Computed values

| Crystal | Case | Method | Remark | Result |
|---|---|---|---|---|
| amorphous HfSiO4 | Sn on Si's site | HSE06 | this method failed its lab check; a learned potential made the glass | standard deviation over sites of the transition level above valence band (+1/0) 0.21 eV; standard deviation over sites of the transition level above valence band (0/-1) 0.33 eV; standard deviation over sites of the transition level above valence band (-1/-2) 0.41 eV; standard deviation over sites of the transition level above valence band (0/-2) 0.32 eV |
| amorphous SiO2 | Cr on Si's site | HSE06 | this method failed its lab check; a learned potential made the glass; HSE06 spreads holes too much in silica; often metastable | standard deviation over sites of the transition level above valence band (+2/+1) 0.18 eV |
| glassy Si–N (42.9 at.% Si and 57.1 at.% N) | interstitial ruthenium | HSE06 | this method failed its lab check in oxides; a learned potential made the glass; often metastable | standard deviation over sites of the transition level above valence band (+3/+2) 0.33 eV |
| glassy Ti<sub>0.3333</sub>O<sub>0.6667</sub> | native titanium interstitial | HSE06 | this method failed its lab check; a learned potential made the glass; the carrier often lies away from the defect | standard deviation over sites of the transition level above valence band (+3/+2) 0.26 eV; standard deviation over sites of the transition level above valence band (+2/+1) 0.24 eV; standard deviation over sites of the transition level above valence band (+4/+2) 0.16 eV; standard deviation over sites of the transition level above valence band (+3/+1) 0.12 eV |
| glassy Te<sub>0.3333</sub>O<sub>0.6667</sub> | germanium at the tellurium position | HSE06 | this method failed its lab check; a learned potential made the glass; the carrier often lies away from the defect | standard deviation over sites of the transition level above valence band (+1/0) 0.18 eV; standard deviation over sites of the transition level above valence band (0/-1) 0.19 eV; standard deviation over sites of the transition level above valence band (-1/-2) 0.26 eV; standard deviation over sites of the transition level above valence band (0/-2) 0.17 eV |
| amorphous Al2SiO5 | holes trapped by the film itself | HSE06 | this method failed its lab check; a learned potential made the glass; HSE06 spreads holes too much in silica | standard deviation over sites of the transition level above valence band (+2/+1) 0.51 eV; standard deviation over sites of the transition level above valence band (+1/0) 0.25 eV; standard deviation over sites of the transition level above valence band (+2/0) 0.36 eV |
| glassy Si<sub>0.4</sub>N<sub>0.4</sub>O<sub>0.2</sub> | aluminum at the silicon position | HSE06 | this method failed its lab check in oxides; a learned potential made the glass; the carrier often lies away from the defect | standard deviation over sites of the transition level above valence band (0/-1) 0.25 eV |
| amorphous Nb2O5 | Sc on Nb's site | HSE06 | this method failed its lab check; a learned potential made the glass | standard deviation over sites of the transition level above valence band (0/-1) 0.19 eV; standard deviation over sites of the transition level above valence band (-1/-2) 0.24 eV; standard deviation over sites of the transition level above valence band (0/-2) 0.14 eV |
| glassy Al<sub>0.5</sub>N<sub>0.5</sub> | molybdenum at the aluminum position | HSE06 | this method failed its lab check in oxides; a learned potential made the glass | standard deviation over sites of the transition level above valence band (+3/+2) 0.19 eV; standard deviation over sites of the transition level above valence band (+2/+1) 0.21 eV; standard deviation over sites of the transition level above valence band (+1/0) 0.42 eV; standard deviation over sites of the transition level above valence band (0/-1) 0.39 eV |
| glassy Zr<sub>0.3333</sub>O<sub>0.6667</sub> | gold at the zirconium position | HSE06 | this method failed its lab check; a learned potential made the glass | standard deviation over sites of the transition level above valence band (0/-1) 0.30 eV; standard deviation over sites of the transition level above valence band (-1/-2) 0.20 eV; standard deviation over sites of the transition level above valence band (-2/-3) 0.43 eV; standard deviation over sites of the transition level above valence band (-1/-3) 0.31 eV |